## CuFeO3 [No. 148]
GGA-PBEsol results
total spin moment: 0.00 μB/formula unit

## Re25Ge4 [No. 217]
r²SCAN results
total spin moment: 0.00 μB/formula unit

## Ga3Pt2IrNbZr2Li3 [No. 44]
r²SCAN results
total spin moment: 0.00 μB/formula unit

## Co2SbPO6 [No. 63]
HSE results
remark: not the ground state
total spin moment: 6.0 μB/formula unit

## Hg2PuCl8 [P-1]
r2SCAN+rVV10 results
total spin moment: 4.00 μB/formula unit

## NiFePd2O4 [No. 12]
r²SCAN results
remark: another spin order may be lower
total spin moment: 5.87 μB/formula unit

## CdRb2OF2 [No. 71]
r²SCAN results
total spin moment: 0.00 μB/formula unit

## Eu3Sc2Sb3O14 [Cm]
r²SCAN results
total spin moment: 19.95 μB/formula unit

## ZrPbF6 [No. 67]
GGA-PBE results
total spin moment: 0.00 μB/formula unit

## Al2InP3 [No. 9]
r2SCANh results
total spin moment: 0.00 μB/formula unit

## RuMo2Ti2 [No. 139]
r²SCAN results
total spin moment: 0.00 μB/formula unit

## AlPt4Fe3 [No. 47]
DFT-LDA results
total spin moment: 9.24 μB/formula unit

## V2SnHf2Te10 [No. 164]
r2SCAN+rVV10 results
remark: another spin order may be lower
total spin moment: 2.78 μB/formula unit

## Co3SmB2 [No. 191]
PBEsol+SOC results
remark: other calculations of this phase find no net moment
total spin moment: 4.80 μB/formula unit

## AlIr7 [No. 65]
r²SCAN results
total spin moment: 0.00 μB/formula unit

## Al6Ca [No. 136]
r²SCAN results
total spin moment: 0.00 μB/formula unit

## CoZrSc2 [No. 63]
r²SCAN results
total spin moment: 0.00 μB/formula unit

## FeTaY [No. 129]
r²SCAN results
total spin moment: 0.00 μB/formula unit

## SnCoBaTe4 [No. 82]
GGA-PBE results
remark: another spin order may be lower
total spin moment: 2.99 μB/formula unit

## Al15Ir24La8Si [No. 35]
GGA-PBEsol results
total spin moment: 0.00 μB/formula unit

## AgCu4P3O12 [No. 15]
r²SCAN results
total spin moment: 0.00 μB/formula unit

## SrAu2In [Cmcm]
GGA-PBE results
total spin moment: 0.00 μB/formula unit

## Fe2NiB [Pnma]
DFT-LDA results
total spin moment: 3.74 μB/formula unit

## K3NaCa(CN2)3 [R-3m]
r²SCAN results
total spin moment: 0.00 μB/formula unit